First-principles data

DFT (r2SCAN) run on CaPdSb (P-6m2) finished: electrons per atom (filled shells, Pd 4d) = 9.5, band centre from the Fermi level (filled shells, Pd 4d) = -2.85 eV, electrons per atom (filled shells, Sb 5s) = 1.7, band centre from the Fermi level (filled shells, Sb 5s) = -9.68 eV, electrons per atom (filled shells, Sb 5p) = 4.1, band centre from the Fermi level (filled shells, Sb 5p) = -2.83 eV
DFT (r2SCAN) run on LaYCo intermetallic (P21/m) finished: electrons per atom (filled shells, Co 3d) = 7.9, band centre from the Fermi level (filled shells, Co 3d) = -1.62 eV
DFT (r2SCAN) run on Pd2Pt5Bi intermetallic (Pbam) finished: electrons per atom (filled shells, Bi 6p) = 2.9, band centre from the Fermi level (filled shells, Bi 6p) = -5.15 eV
DFT (r2SCAN) run on BaSrH2Se (Cmcm) finished: electrons per atom (filled shells, Ba 5p) = 6.0, band centre from the valence band top (filled shells, Ba 5p) = -12.02 eV, electrons per atom (filled shells, H 1s) = 1.6, band centre from the valence band top (filled shells, H 1s) = -1.11 eV, electrons per atom (filled shells, Se 4p) = 5.5, band centre from the valence band top (filled shells, Se 4p) = -1.18 eV
DFT (r2SCAN) run on KIrTeO6 (Imma) finished: electrons per atom (filled shells, Te 5p) = 1.3, band centre from the valence band top (filled shells, Te 5p) = -6.73 eV, electrons per atom (filled shells, O 2p) = 4.9, band centre from the valence band top (filled shells, O 2p) = -3.69 eV
DFT (r2SCAN) run on Ca(OH)Cl (P63mc) finished: electrons per atom (filled shells, O 2p) = 5.2, band centre from the valence band top (filled shells, O 2p) = -1.59 eV, electrons per atom (filled shells, H 1s) = 0.3, band centre from the valence band top (filled shells, H 1s) = -4.30 eV, electrons per atom (filled shells, Cl 3p) = 5.8, band centre from the valence band top (filled shells, Cl 3p) = -1.07 eV
DFT (r2SCAN) run on calcium gold germanide (CaAu3Ge2) (C2/m) finished: electrons per atom (filled shells, Au 5d) = 9.7, band centre from the Fermi level (filled shells, Au 5d) = -4.92 eV, electrons per atom (filled shells, Ge 4s) = 1.7, band centre from the Fermi level (filled shells, Ge 4s) = -8.71 eV, electrons per atom (filled shells, Ge 4p) = 3.2, band centre from the Fermi level (filled shells, Ge 4p) = -3.54 eV
DFT (r2SCAN) run on Yb2SiS4 (P21/m) finished: electrons per atom (filled shells, Yb 5d) = 1.5, electrons per atom (filled shells, Yb 4f) = 13.9, band centre from the valence band top (filled shells, Yb 4f) = -0.16 eV, electrons per atom (filled shells, Si 3p) = 2.2, electrons per atom (filled shells, S 3p) = 4.6, band centre from the valence band top (filled shells, S 3p) = -4.91 eV
r²SCAN+rVV10 run on C4H14Br4N2Sn (P21/c) finished: electrons per atom (filled shells, Sn 5p) = 1.3, band centre from the valence band top (filled shells, Sn 5p) = -2.95 eV, electrons per atom (filled shells, C 2p) = 3.2, band centre from the valence band top (filled shells, C 2p) = -4.62 eV, electrons per atom (filled shells, Br 4p) = 5.4, band centre from the valence band top (filled shells, Br 4p) = -1.05 eV
r²SCAN+U+rVV10 run on cadmium vanadium chloride (Cd2VCl6) (R-3) finished: electrons per atom (filled shells, Cd 4d) = 10, band centre from the valence band top (filled shells, Cd 4d) = -8.56 eV, electrons per atom (filled shells, V 3d) = 3.6, band centre from the valence band top (filled shells, V 3d) = -0.90 eV, electrons per atom (filled shells, Cl 3p) = 5.6, band centre from the valence band top (filled shells, Cl 3p) = -3.52 eV
r²SCAN+rVV10 run on beta-InSe (P63/mmc) finished: electrons per atom (filled shells, In 5s) = 1.1, band centre from the valence band top (filled shells, In 5s) = -5.64 eV, electrons per atom (filled shells, In 5p) = 1.7, electrons per atom (filled shells, Se 4p) = 4.5, band centre from the valence band top (filled shells, Se 4p) = -2.80 eV
r²SCAN+U run on potassium iron aluminum fluoride (KFeAlF6) (C2/c) finished: electrons per atom (filled shells, K 3p) = 6.0, band centre from the valence band top (filled shells, K 3p) = -12.38 eV, electrons per atom (filled shells, Fe 3d) = 6.1, band centre from the valence band top (filled shells, Fe 3d) = -3.29 eV, electrons per atom (filled shells, Al 3p) = 0.5, band centre from the valence band top (filled shells, Al 3p) = -6.45 eV